DFT results

MgGa2SiN4 in I-42m (temperature: 300) was studied in DFT-PBEsol, where its phonon contribution to the thermal conductivity along c at 300 K (Peierls–Boltzmann equation, GGA-PBEsol) equals 73.60 W/mK. Within r2SCAN+rVV10, trigonal WMo3Te2Se2S4 in P3m1 (300 K) is found to have a frequency at 50% cumulative lattice thermal conductivity for 100 nm grains of 99 1/cm and a frequency at 90% cumulative lattice thermal conductivity for 100 nm grains of 152 1/cm. Within MACE-MPA-0 (machine-learned potential), monoclinic Ni4Au2CuAg2 in C2/m is found to have a compression modulus of 127 GPa. orthorhombic YWN3 in Pmc21 was studied in DFT-r2SCAN, where its wavenumber of the most intense infrared band equals 734 1/cm, its maximum IR mode intensity equals 2223 km/mol, its total IR intensity equals 9897 km/mol and its highest LO frequency of the IR-active modes equals 982 1/cm.